First-principles data

Crystal, Space group, System, Theory, Remark, Defect formation energy at mid-gap [eV]
orthorhombic Sr2CaP2, "Ibam, no. 72", "Cr_Ca, in the growth that favours it most", r2SCAN+rVV10 with HSE06 band edges, -, 0.68
cubic Na2PtH6, "Fm-3m, no. 225", "v_H, in equilibrium with the phases into which the crystal would decompose", r2SCAN with HSE06 band edges, -, 0.95
rhombohedral Sr3MgPtO6, "R-3c, no. 167", "v_Sr, in the growth that favours it most", r2SCAN with HSE06 band edges, further charges may be stable, 0.40
triclinic Ca4TiN4, "P-1, no. 2", "Al_Ti, in the growth that favours it most", r2SCAN with HSE06 band edges, -, 0.57
PrHo3S6, P21/m, "Zr on Ho's site, site 2e at 0.16 0.25 0.59, in the growth that favours it most", r2SCAN with HSE06 band edges, further charges may be stable, -0.63
YCuTe2, P3m1, "interstitial Te, in the growth that favours it most", r2SCAN+rVV10 with HSE06 band edges, further charges may be stable, 2.56
chalcopyrite LiAlTe2, -, "Si_Al, in the growth that favours it most", r2SCAN+rVV10 with HSE06 band edges, -, 0.90
rhombohedral HgGa4As4Se, "R3m, no. 160", "Mg_Ga, site 3a at 0 0 0.19, in the growth that favours it most", r2SCAN+rVV10 with HSE06 band edges, -, 1.45
Sr2CaBN3, P4/mmm, "N vacancy, site 1a at 0 0 0, in the growth that favours it most", r2SCAN with HSE06 band edges, further charges may be stable, -0.29
orthorhombic Ba2AgSi3, "Fddd, no. 70", "H_i, in the growth that favours it most", r2SCAN with HSE06 band edges, -, 0.62
trigonal CaMg2N2, "P-3m1, no. 164", "Mg_Ca, in the growth that favours it most", r2SCAN with HSE06 band edges, -, 0.95
orthorhombic Ga5As3S3, "Pmm2, no. 25", "F_S, site 1b at 0 0.5 0.8, in the growth that favours it most", r2SCAN with HSE06 band edges, -, 0.67